Simulation summary

r²SCAN run on Ga₂Sc₄O₉ (P2₁/c) finished: volume of the conventional unit cell (60 atoms) = 709.8 Å³